We ran optB88-vdW on tungsten digermanide (I4/mmm) (+2.4% (110) biaxial strain) and found that its density of states within about 0.2 eV of the Fermi level is 0.369 states/eV per atom, its mean Fermi velocity is 4.516 10⁵ m/s, its energy relative to the unstrained cell is 19.48 meV/atom and its mean in-plane stress, positive in tension is 7.495 GPa.
We ran r²SCAN on ZnAcAsO (P4/nmm) and found that its hole mass (in the ab plane) is 0.31 m_e and its hole mass (along c) is 3.6 m_e.
When Zn₂MoTi₂Zr (Cmmm) (under uniaxial strain of +1.5% in the [001] direction) is calculated with MACE-MPA-0 (machine-learned potential), the energy relative to the unstrained cell is 1.387 meV/atom and the uniaxial stress, positive in tension is 1.775 GPa.
We ran r²SCAN on Mg2SiO4 (P-3m1) (at 300 K) and found that its frequency below which heat is carried in 100 nm grains (50%) is 150 cm-1 and its frequency below which heat is carried in 100 nm grains (90%) is 341 cm-1.
We ran r²SCAN on the (013) surface of Mn3Fe (Pmmm) and found that its work function is 4.11 eV.
When CsY2TlS4 (P-6m2) is calculated with GGA-PBEsol, the calculated band gap is 1.63 eV.
When Cd₂MgAsClI₂ (Pm) is calculated with LDA, the formation energy is -0.85 eV per atom.
When InYSe₃ (R3m) is calculated with r²SCAN+D3(BJ), the calculated band gap is 1.08 eV.
We ran r²SCAN on Pt₅PdSc₄ (C2/m) and found that its resistivity times mean free path along worst axis is 22.0 ×10⁻¹⁶ Ω m².
We ran r²SCAN on Cu₅PtNi₆ (Immm) and found that its calculated band gap with spin-orbit coupling is 0.00 eV.
We ran HSE on the Hᵢ defect in Sc₂Se₃O₁₀ (P2₁/c) and found that its transition level above valence band (+1/-1) is 3.32 eV and its transition level below conduction band (+1/-1) is 2.34 eV.
We ran r²SCAN on Mn₂CrGeN (P4̄m2) and found that its states at the Fermi level is 0.32 per eV per atom.
We ran GGA-PBEsol on AgCd₂BaGe (I4mm) (remark: without LO-TO splitting) and found that its highest zone-center phonon frequency is 178 cm⁻¹.
We ran r²SCAN+U on WCr₂CuO₈ (Cmmm) and found that its volume is 10.1 Å³ per atom.
When SnSi₃CGe₃ (112̄0) (R3m) (slab thickness = 7.6 Å) is calculated with HSE (remark: doubtful: this k-mesh is coarse for a metal), the surface ionization energy is 4.96 eV.
When Zn₃PtIr₂Y₃ (P6̄2m) is calculated with r²SCAN, the permittivity at 633 nm (ε1) is -7.7 and the permittivity at 633 nm (ε2) is 19.
When the neutral Ta_{Ti} defect (site 2 of 3) in Ru₆NbTa₂Ti₃ (I4mm) (vs. pure elements, 24 atoms/cell) is calculated with r²SCAN+SOC (remark: doubtful: it includes the strain energy of another functional's geometry), the formation energy is 1.16 eV.
We ran r²SCAN on Pt₂PdCaSi₂ (P3̄m1) and found that its shear modulus is 45.4 GPa, its Young's modulus is 121 GPa, its Poisson ratio is 0.33, its density is 9.42 g/cm³, its hydrostatic bulk modulus is 105 GPa and its universal anisotropy index is 1.6.
We ran r²SCAN+U on plutonium trifluoride (P6₃/mmc) and found that its mean Bader basin volume (Pu) is 16.6 Å³ and its mean Bader basin volume (F) is 11.9 Å³.
When O_{C}-O_{C} in 4H-silicon carbide is calculated with HSE, the metastable transition level above valence band (+3/+2) is 0.12 eV, the metastable transition level below conduction band (+3/+2) is 3.02 eV, the metastable transition level above valence band (+2/+1) is 2.53 eV, the metastable transition level below conduction band (+2/+1) is 0.61 eV, the metastable transition level above valence band (+1/0) is 2.19 eV and the metastable transition level below conduction band (+1/0) is 0.95 eV.
When Zn₂Y₃Ca₂N₅ (I4/mmm) is calculated with r²SCAN, for the best-conducting or the mean polarisation (remark: above a zero of ε1 at 1.25 eV that is too damped to count), the energy of the lowest plasmon for the best-conducting or the mean polarisation is 12.72 eV.
We ran r²SCAN on SrTe (P63/mmc) and found that its volume is 38.2 Å³ per atom.
When the neutral V_{Se} defect in InScSe₂ (R3̄m) is calculated with r²SCAN+rVV10, the change of the net moment by a vacancy is 0.00 μB.
We ran r²SCAN on CsAuSe₂O₈ (C2/m) and found that its mean electron effective mass is 2.00 electron masses.
When YPSe₃S (P1̄) is calculated with r²SCAN+rVV10 shifted to the HSE06 gap, the calculated onset above band gap is 0.57 eV, the onset of direct absorption at 10 per μm is 3.39 eV, the direct absorption at 589 nm is 0.00 per μm and the efficiency of an ideal solar cell 0.5 μm thick by direct absorption is 10.0 %.
When the α-FeSi₂/Si(111) interface, with Ir segregation is calculated with r²SCAN with HSE06 band edges (remark: this method failed its lab check), the electron barrier is 0.73 eV and the hole barrier is 0.38 eV.
We ran TPSS on HfV2C2N (P3m1) (remark: doubtful: it includes the strain energy of another functional's geometry) and found that its formation energy is -0.91 eV per atom.
When RaSi₂S₅ (I4̄2d) is calculated with HSE, the calculated band gap is 4.00 eV.
In experiments on K2Mg(CO3)2 (R-3m), the density is 2.671 g/cm³ (single crystal). We ran r²SCAN on potassium magnesium carbonate (R3̄m) and found that its energy above hull is 0.0 meV/atom, its cohesive energy is 5.30 eV/atom and its density is 2.80 g/cm³.
When Pb₄SrSe₅ (I4/m) (temperature: 600, bands: hse06, doping: 19) is calculated with Boltzmann transport at a constant relaxation time (r²SCAN's bands fitted to HSE06's, with spin-orbit coupling), the Seebeck coefficient with 10¹⁹ electrons per cm³ at 600 K from the bands alone is -352 μV/K, the conductivity mass with 10¹⁹ electrons per cm³ at 600 K is 0.26 mₑ, the complexity factor with 10¹⁹ electrons per cm³ at 600 K is 5.1, the peak power factor with electrons at 600 K for 10 fs is 28.6 μW/(cm K²), the peak power factor with electrons at 600 K for 10 fs along the best axis is 45.7 μW/(cm K²) and the ratio of the best axis's peak power factor with electrons at 600 K to the worst axis's at that doping is 2.3.
We ran GGA-PBEsol on Ru₆GeSi₂ (P6̄) and found that its elastic constant C33 is 385.5 GPa, its elastic constant C44 is 137.2 GPa, its Poisson's ratio (Hill average) is 0.325, its longitudinal speed of sound in a polycrystal is 6.278 km/s, its transverse speed of sound in a polycrystal is 3.200 km/s and its elastic Debye temperature is 448.1 K.
We ran HSE on NiIr₅ (Cmmm) (lattice parameters set to Co₅Ni values) and found that its density of states within about 0.2 eV of the Fermi level is 0.670 states/eV per atom.